Computed values

crystal, space group, system, functional, result
Ga3N2As, R32, -, rVV10, average volume per atom 21.2 A^3/atom
hexagonal Rh6MnSiAs3, No. 187, "neutral point defect v(Rh) (4-fold site), cell size N_atoms = 33", PBEsol+DMFT, maximum dynamically screened moment of a d shell in the paramagnetic state 4.065 μB; largest equal-time local magnetic moment of any d shell 4.136 μB